Calculated properties

r2SCAN gives GaSnSbO6 in Cmmm an elastic shear modulus of 106 GPa and a Young's modulus E of 272 GPa.

r2SCAN+SOC gives CdMg2Se2Te in Cmc21 a SOC-corrected r2SCAN band gap of 2.34 eV.

r2SCAN+rVV10 predicts that Pm-3n Mo3Ga(100) on I41md NbP(001) has a minimum interfacial distance of 2.51 angstrom.

r2SCAN with HSE06 band edges gives a vacant cobalt site in CoS3Sb in Pnma (remark: further charges may be stable) an E_ZPL (electron capture, initial charge 0) of 0.70 eV, a reorganisation energy λ for electron capture by a centre of charge 0 of 0.28 eV, a mean phonon energy of the q → q − 1 electron-capture transition with q = 0 of 28 meV, a Huang–Rhys factor S (lower bound, electron capture, q = 0) of 10.0, a classical barrier for nonradiative electron capture in the 0 charge state of 0.16 eV and an emission peak energy for radiative electron capture in charge state 0 of 0.42 eV.